First-principles data

beta-sodium azide (NaN3) by r2SCAN, quasi-harmonic to first order, at constant pressure, with the electrons' part, if any → heat capacity at constant pressure at 300 K by r2SCAN 74.0 J/(mol K) [measured: heat capacity 76.6 J/(mol K) (298 K)]
Ir2PdSc4 (space group I4/mmm, tetragonal) by r2SCAN, quasi-harmonic to first order, at constant pressure, with the electrons' part, if any → heat capacity at constant pressure at 300 K by r2SCAN 170.1 J/(mol K)
O3PdZn2 (space group P-4m2, tetragonal) by r2SCAN, quasi-harmonic to first order, at constant pressure, with the electrons' part, if any → heat capacity at constant pressure at 300 K by r2SCAN 119.4 J/(mol K)
Gd3MgO (space group Pm-3m, cubic) by r2SCAN, quasi-harmonic to first order, at constant pressure, with the electrons' part, if any → heat capacity at constant pressure at 300 K by r2SCAN 122.5 J/(mol K)
Ni5O4S (space group P63/mmc, hexagonal) by r2SCAN, quasi-harmonic to first order, at constant pressure, with the electrons' part, if any → heat capacity at constant pressure at 300 K by r2SCAN 217 J/(mol K)
CrSi2-type niobium digermanide (NbGe2) by r2SCAN, quasi-harmonic to first order, at constant pressure, with the electrons' part, if any → heat capacity at constant pressure at 300 K by r2SCAN 72.3 J/(mol K)
CTa3V3 (space group Fd-3m, cubic) by r2SCAN, quasi-harmonic to first order, at constant pressure, with the electrons' part, if any → heat capacity at constant pressure at 300 K by r2SCAN 156.1 J/(mol K)
FLiBe (Li2BeF4) (space group Fd-3m, cubic) by r2SCAN+rVV10, quasi-harmonic to first order, at constant pressure, with the electrons' part, if any → heat capacity at constant pressure at 300 K by r2SCAN 134.4 J/(mol K) [measured: Li2BeF4 (R-3): heat capacity 32.33 cal/(mol K) (298 K)]
ScPdZn (space group Cmcm) by r2SCAN, quasi-harmonic to first order, at constant pressure, with the electrons' part, if any → heat capacity at constant pressure at 300 K by r2SCAN 73.8 J/(mol K)
aluminum antimonide (AlSb) by r2SCAN+rVV10, quasi-harmonic to first order, at constant pressure, with the electrons' part, if any → heat capacity at constant pressure at 300 K by r2SCAN 45.4 J/(mol K) [measured: heat capacity 48.4 J/(mol K) (zincblende)]
hafnium silicate (HfSiO4) (space group I41/amd, tetragonal) by r2SCAN, quasi-harmonic to first order, at constant pressure, with the electrons' part, if any → heat capacity at constant pressure at 300 K by r2SCAN 100.2 J/(mol K)
terbium orthoborate (TbBO3) (space group C2/c, monoclinic) by r2SCAN, quasi-harmonic to first order, at constant pressure, with the electrons' part, if any → heat capacity at constant pressure at 300 K by r2SCAN 80.0 J/(mol K)
L10 FeNi by r2SCAN, quasi-harmonic to first order, at constant pressure, with the electrons' part, if any → heat capacity at constant pressure at 300 K by r2SCAN 47.8 J/(mol K)
Cu8Ge (space group I4/mmm) by r2SCAN, quasi-harmonic to first order, at constant pressure, with the electrons' part, if any → heat capacity at constant pressure at 300 K by r2SCAN 222.3 J/(mol K)
chalcopyrite copper aluminum disulfide (CuAlS2) by r2SCAN, quasi-harmonic to first order, at constant pressure, with the electrons' part, if any → heat capacity at constant pressure at 300 K by r2SCAN 87.2 J/(mol K)
O9Te4 (space group R-3, rhombohedral) by r2SCAN+rVV10, quasi-harmonic to first order, at constant pressure, with the electrons' part, if any → heat capacity at constant pressure at 300 K by r2SCAN 248 J/(mol K)
B3Pd16 (space group C2/c, monoclinic) by r2SCAN, quasi-harmonic to first order, at constant pressure, with the electrons' part, if any → heat capacity at constant pressure at 300 K by r2SCAN 445 J/(mol K)
Cr3Si-type Nb3Rh by r2SCAN, quasi-harmonic to first order, at constant pressure, with the electrons' part, if any → heat capacity at constant pressure at 300 K by r2SCAN 97.2 J/(mol K)
tetragonal CsN3 (space group I4/mcm) by r2SCAN, quasi-harmonic to first order, at constant pressure, with the electrons' part, if any → heat capacity at constant pressure at 300 K by r2SCAN 78.0 J/(mol K)
ScHfInN (space group P-6m2) by r2SCAN, quasi-harmonic to first order, at constant pressure, with the electrons' part, if any → heat capacity at constant pressure at 300 K by r2SCAN 88.0 J/(mol K)
MgN4Ti3 (space group Pm-3m, cubic) by r2SCAN, quasi-harmonic to first order, at constant pressure, with the electrons' part, if any → heat capacity at constant pressure at 300 K by r2SCAN 148.8 J/(mol K)
Be2P4SiSn (space group I-4, tetragonal) by r2SCAN, quasi-harmonic to first order, at constant pressure, with the electrons' part, if any → heat capacity at constant pressure at 300 K by r2SCAN 157.6 J/(mol K)
Fe2LaP2 (space group I4/mmm, tetragonal) by r2SCAN, quasi-harmonic to first order, at constant pressure, with the electrons' part, if any → heat capacity at constant pressure at 300 K by r2SCAN 115.5 J/(mol K)
BCo6Ta2 (space group Fm-3m, cubic) by r2SCAN, quasi-harmonic to first order, at constant pressure, with the electrons' part, if any → heat capacity at constant pressure at 300 K by r2SCAN 200.7 J/(mol K)